[r2SCAN] Ti3Ni4P4 (No. 71), spin-orbit: if heavy: phonon-limited resistivity at 300 K along the best direction in r2SCAN, with any correction for spin-orbit coupling = 41.02 μΩ cm, ratio of the highest to the lowest resistivity by direction in r2SCAN, with any correction for spin-orbit coupling = 1.47, phonon-limited resistivity at 77 K by Ziman's formula in r2SCAN, with any correction for spin-orbit coupling = 4.96 μΩ cm, rise of the phonon-limited resistivity with temperature at 300 K in r2SCAN, with any correction for spin-orbit coupling = 0.393 % per K, Drude lifetime of the electrons at 300 K in r2SCAN, with any correction for spin-orbit coupling = 13.2 fs, plasma energy in r2SCAN, with any correction for spin-orbit coupling = 2.77 eV